Calculated properties

CsPaO3 [No. 221] was studied in PBEsol, harmonic, at constant volume, where its isochoric heat capacity at T = 298 K from harmonic lattice dynamics (DFT-PBEsol) equals 110.0 J/(mol K). Within r²SCAN, Pt4Ag7 [No. 8] is found to have an energy above the convex hull of 36 meV per atom, an energy of cohesion of 3.92 eV atom⁻¹, a D(EF) of 0.38 per eV per atom, a γ_bare of 10.0 mJ/(mol K²), a volumetric mass density of 14.14 g cm⁻³ and a heat of formation with spin-orbit effects included of -0.012 eV atom⁻¹. BiGaO3 [Pcca] was studied in r2SCAN, quasi-harmonic to first order, at constant pressure, with the electrons' part, if any, where its heat capacity at constant pressure at 300 K (r2SCAN) equals 100.0 J/(mol K). PtNi8 [No. 139] was studied in PBEsol+DMFT, where its electronic heat capacity coefficient equals 166.95 mJ/(mol K²). YRh7 [Fm-3m] was studied in r²SCAN, where its energy above the convex hull equals 47 meV per atom, its energy of cohesion equals 5.53 eV atom⁻¹, its D(EF) equals 0.87 per eV per atom, its γ_bare equals 16.48 mJ/(mol K²) and its volumetric mass density equals 11.36 g cm⁻³. Within r²SCAN, BaRh2Sn2 [No. 139] is found to have an energy above the convex hull of 0.0 meV per atom, an energy of cohesion of 4.55 eV atom⁻¹, a D(EF) of 0.34 per eV per atom, a γ_bare of 3.95 mJ/(mol K²), a volumetric mass density of 7.94 g cm⁻³ and a heat of formation with spin-orbit effects included of -0.663 eV atom⁻¹. Within PBEsol+DMFT, Pd4CuAg [C2/m] is found to have an electronic heat capacity coefficient of 13.428 mJ/(mol K²). SrAu2(NH3)2 [No. 12] was studied in r2SCAN+rVV10, where its energy above the convex hull equals 85 meV per atom, its energy of cohesion equals 3.40 eV atom⁻¹, its D(EF) equals 0.008 per eV per atom, its γ_bare equals 0.21 mJ/(mol K²), its volumetric mass density equals 5.95 g cm⁻³ and its heat of formation with spin-orbit effects included equals -0.372 eV atom⁻¹.